Computed values

Crystal  Space group  Method  Result
GaSbSSe3  P1  HSE  cell volume 181.0 Å³; number of formula units Z 1
In4Sn3Ta3S20  P1  r²SCAN  volume of the unit cell 724.5 Å³; number of atoms in the cell 30